Computed values

evGW0@r2SCAN run on ordered Sc0.5In0.25Ga0.25N [P3m1, No. 156], under uniaxial strain of +1.6% in the [0001] direction finished: calculated energy gap = 2.48 eV
DFT (r2SCAN) run on Al7C3N3 [P63mc] finished: calculated energy gap = 0.00 eV
hybrid DFT (HSE06) run on Cs5Y6CuSe12 [P-62m, No. 189] finished: calculated energy gap = 0.32 eV
DFT (PBEsol) run on W2Mo2Ni [P1], +1.5% biaxial strain in the (001) plane, other dimensions held (remark: doubtful: it relaxed to a cell whose proportions differ from the given one's by over 8%) finished: calculated energy gap = 0.00 eV
DFT-LDA run on Zr3TiC [Pm-3m, No. 221] finished: calculated energy gap = 0.00 eV
DFT-LDA run on PbH3Cl [Cmc21, No. 36] finished: calculated energy gap = 3.38 eV
hybrid DFT (HSE06) run on AlAsSe3 [Cmc21, No. 36] finished: calculated energy gap = 1.43 eV
DFT (r2SCAN) run on RhAsP [P21/c, No. 14] finished: calculated energy gap = 0.23 eV
DFT (r2SCAN) run on BiSnTe [Imm2, No. 44] finished: calculated energy gap = 0.00 eV
DD-r2SCANH run on SrMoTeO6 [P312, No. 149] finished: calculated energy gap = 1.80 eV
SCAN+rVV10 run on GeP2 [Pa-3, No. 205] finished: calculated energy gap = 0.00 eV
hybrid DFT (HSE06) run on B1 AlN, under biaxial strain of +0.5% in the (001) plane finished: calculated energy gap = 5.92 eV [experimental value: unstrained AlN (phase not stated): band gap 5.9 eV (298 K, listed as indirect)]
hybrid DFT (HSE06) run on Ag3NbCl2F6 [C2/m] finished: calculated energy gap = 3.50 eV
hybrid DFT (HSE06) run on YInBr6 [C2, No. 5] finished: calculated energy gap = 3.77 eV
hybrid DFT (HSE06) run on FeIr5In4(101) slab [P4/mmm, No. 123], 11.9 Å thick film finished: calculated energy gap = 0.00 eV
hybrid DFT (HSE06) run on Rb3TcN3 [P21/c, No. 14] finished: calculated energy gap = 2.24 eV
r2SCAN+rVV10 run on K2Pt(CN)4 [Pccn, No. 56] finished: calculated energy gap = 1.86 eV
r2SCAN+U run on MnVO4 [Cmcm, No. 63] finished: calculated energy gap = 0.42 eV
hybrid DFT (HSE06) run on BeB10C4 [C2, No. 5] finished: calculated energy gap = 2.12 eV
hybrid DFT (HSE06) run on cubic perovskite BaTiO3 finished: calculated energy gap = 3.25 eV [experimental value: band gap 3.41 eV (thermal gap from high-temperature equilibrium conductivity (above 600 C), conductivity minimum vs PO2)]
hybrid DFT (HSE06) run on K2InBiO [P21/m, No. 11] finished: calculated energy gap = 0.77 eV
GW (G0W0 from r2SCAN) run on 4H-SiC [P63mc] finished: calculated energy gap = 3.47 eV [experimental value: band gap 3.26 eV (4H, 300 K)]
hybrid DFT (HSE06) run on Nd2(CN2)NCl [Cmmm, No. 65] (remark: 4f levels left out) finished: calculated energy gap = 2.59 eV
hybrid DFT (HSE06) run on CaTa2O6 [P42/mnm] finished: calculated energy gap = 4.16 eV [experimental value: CaTa2O6 (phase not stated): band gap 4.0 eV]
hybrid DFT (HSE06) run on (NH4)2SiF6 [Fm-3m, No. 225] finished: calculated energy gap = 9.08 eV
HSEsol run on ordered In0.5Ga0.5As0.25Sb0.75 [P-4m2, No. 115] finished: calculated energy gap = 0.35 eV
DFT (r2SCAN) run on Ca5MgCu4 [C2/m, No. 12] finished: calculated energy gap = 0.00 eV
DFT (r2SCAN) run on MgWC2 [R-3m, No. 166] finished: calculated energy gap = 0.00 eV
hybrid DFT (HSE06) run on Sr2Au3Si [R-3m, No. 166] finished: calculated energy gap = 0.00 eV
DFT (r2SCAN) run on LuFeNO [P4/mmm], spins parallel finished: calculated energy gap = 0.00 eV
hybrid DFT (HSE06) run on CeNi2Si2 [I4/mmm, No. 139] finished: calculated energy gap = 0.00 eV [experimental value: band gap 0 eV (a metal, no gap)]
HISS run on Ag2ZnSiS4 [I-4], +1.6% uniaxial strain along [110] finished: calculated energy gap = 3.41 eV [experimental value: unstrained Ag2ZnSiS4 (monoclinic, Pc): band gap 3.28 eV (direct)]